Sc$_{8}$Fe$_{2}$Zn in Imm2, orthorhombic | r²SCAN | energy above the ground-state hull: 79 meV per atom | cohesive energy of the solid: 3.96 eV per atom | DOS at the Fermi level: 0.65 per eV per atom | bare Sommerfeld coefficient: 16.7 mJ/(mol K²) | mass density: 3.94 g/cm3
Cr$_{4}$Fe in C2/m, monoclinic | r²SCAN | energy above the ground-state hull: 157 meV per atom | cohesive energy of the solid: 3.57 eV per atom | DOS at the Fermi level: 0.07 per eV per atom | bare Sommerfeld coefficient: 0.80 mJ/(mol K²) | mass density: 7.04 g/cm3